When GaTi₂V in Cmcm is calculated with PBEsol, the volume is 14.8 Å³ per atom.

We ran rev-vdW-DF2 on Ge₂SbScTe₅ in P3m1 and found that its volume is 29.2 Å³ per atom.

When Ag3SO4F in P-43m is calculated with r2SCAN, the volume is 13.8 Å³ per atom.

When BaO₃P in Fm-3m is calculated with r2SCAN, the volume is 12.0 Å³ per atom.